First-principles data

| compound | symmetry | theory | result |
|---|---|---|---|
| barium nickel iridium silicide (BaNiIrSi2) | I-4m2, No. 119 | r2SCAN meta-GGA | absolute value of eQV_zz/h at the nickel nucleus 2.71 MHz; position of the highest-frequency peak in the nickel NQR spectrum 1.35 MHz; V_zz(Si) -1.65 ×10²¹ V/m² |
| K2Li2SeTe | P4mm, No. 99 | AM05 | calculated band gap 2.43 eV |